First-principles data

crystal & space group & functional & result \\
\hline
Yb$_2$MgRuO$_6$ & R$\bar{3}$ & r²SCAN & Yb-site μ$_{spin}$ magnitude (incl. SOC) 0.61 μ_B; Ru-site μ$_{spin}$ magnitude (incl. SOC) 1.37 μ_B \\
Ag$_2$ReCl$_6$ & R$\bar{3}$ & r²SCAN+rVV10 & Re-site μ$_{spin}$ magnitude (incl. SOC) 1.73 μ_B \\
GdBiBr$_6$ & C2 & r²SCAN+rVV10 & Gd-site μ$_{spin}$ magnitude (incl. SOC) 6.95 μ_B; net spin moment with SOC 6.98 μB per formula unit \\
Rb$_2$VPoSe$_2$ & C2/m & r²SCAN+rVV10 & V-site μ$_{spin}$ magnitude (incl. SOC) 0.58 μ_B \\
UNp$_2$F$_{11}$ & Ibam & r²SCAN+U & U-site μ$_{spin}$ magnitude (incl. SOC) 1.63 μ_B; Np-site μ$_{spin}$ magnitude (incl. SOC) 2.86 μ_B; net spin moment with SOC 8.63 μB per formula unit \\
Cr$_4$Pt$_{15}$Cu & P4/mmm & r²SCAN & Cr-site μ$_{spin}$ magnitude (incl. SOC) 3.19 μ_B \\
NpHIBr & R3m & r²SCAN+rVV10 & Np-site μ$_{spin}$ magnitude (incl. SOC) 3.24 μ_B \\
MoNi$_2$Pt$_5$ & Pbam & r²SCAN & Ni-site μ$_{spin}$ magnitude (incl. SOC) 0.45 μ_B \\